Calculated properties

According to r²SCAN+U, Sr3Ti2TcO9 (space group C2/c) has a total magnetic moment of 0.00 μB per formula unit.

According to r²SCAN+rVV10, Cu₃In₂Sb₄ (space group P3, trigonal) has a total magnetic moment of 0.00 μB per formula unit.

According to HSE06+D3, B₃H₂N₃ (space group Pm, monoclinic) has a total magnetic moment of 0.00 μB per formula unit.

According to r²SCANh, AgCu₅S₄₂Si₆Y₁₈ (space group R3, rhombohedral) has a total magnetic moment of 0.00 μB per formula unit.

According to r²SCAN+rVV10, BiCl₃ (space group Pnma, orthorhombic) has a total magnetic moment of 0.00 μB per formula unit.

According to r2SCAN, Ba3Ge5 (space group Cmcm) has a total magnetic moment of 0.00 μB per formula unit.

At the r2SCAN level, La3Pt4 (space group R-3) shows a total magnetic moment of 0.00 μB per formula unit.

According to r²SCAN+U, ZnMoO4 (space group C2/m) has a total magnetic moment of 0.00 μB per formula unit.

At the r2SCAN level, HfSTe (space group Pnma, orthorhombic) shows a total magnetic moment of 0.00 μB per formula unit.

According to PBEsol+SOC, Sr3NbFe2S9 (space group P-3m1) (remark: another spin order may be lower) has a total magnetic moment of 6.44 μB per formula unit.

At the r2SCAN level, In₂LaMg₂Pt (space group Cmcm, orthorhombic) shows a total magnetic moment of 0.00 μB per formula unit.

According to r2SCAN, RhTc₃ (space group P6₃/mmc, hexagonal) has a total magnetic moment of 0.00 μB per formula unit.